We ran r2SCAN with HSE06 band edges on interstitial H in Rb2TbYO4 (space group P-3m1) (in the growth that favours it most) and found that its formation energy with Fermi level at valence band top (charge +1) is -1.45 eV and its formation energy with Fermi level at valence band top (charge -1) is 5.68 eV.

When the carbon self-interstitial in rhombohedral Al4C3 (in the growth limit that most favours this defect) is calculated with r2SCAN with HSE06 band edges, the formation energy with Fermi level at valence band top (charge -2) is 6.62 eV.

When Li on Zn's site in Zn3BeS4 (space group I-42m) (site 2a at 0 0 0, in the growth that favours it most) is calculated with r2SCAN with HSE06 band edges (remark: further charges may be stable), the formation energy with Fermi level at valence band top (charge +1) is 1.47 eV, the formation energy with Fermi level at valence band top (charge 0) is 1.24 eV and the formation energy with Fermi level at valence band top (charge -1) is 1.56 eV.

We ran r2SCAN with HSE06 band edges on a hydrogen interstitial in Li5ReO6 (space group C2/m) (in the growth limit that most favours this defect) (remark: further charges may be stable) and found that its formation energy with Fermi level at valence band top (charge +1) is -2.31 eV and its formation energy with Fermi level at valence band top (charge 0) is 0.27 eV.

When Mg on Al's site in anorthite (CaAl2Si2O8) (space group P-1) (site 2i at 0.02 0.78 0.56, in the growth that favours it most) is calculated with r2SCAN with HSE06 band edges (remark: further charges may be stable), the formation energy with Fermi level at valence band top (charge 0) is 1.94 eV and the formation energy with Fermi level at valence band top (charge -1) is 4.05 eV.

We ran r2SCAN with HSE06 band edges on the oxygen self-interstitial in β-K2CO3 (in the growth limit that most favours this defect) and found that its formation energy with Fermi level at valence band top (charge +1) is 2.85 eV, its formation energy with Fermi level at valence band top (charge 0) is 2.62 eV, its formation energy with Fermi level at valence band top (charge -1) is 4.90 eV and its formation energy with Fermi level at valence band top (charge -2) is 8.24 eV.

When a magnesium-for-sodium substitution in NaW2O5(AsO4) (space group P2_12_12_1) (in the growth limit that most favours this defect) is calculated with r2SCAN with HSE06 band edges (remark: further charges may be stable), the formation energy with Fermi level at valence band top (charge +1) is -1.27 eV.

When the rubidium vacancy in Rb2TbScTe4 (space group P2/m) (Wyck. 1a, frac. coords. 0 0 0, most defect-favoring growth limit) is calculated with r2SCAN+rVV10 with HSE06 band edges (remark: further charges may be stable), the formation energy with Fermi level at valence band top (charge 0) is 0.72 eV and the formation energy with Fermi level at valence band top (charge -1) is 0.81 eV.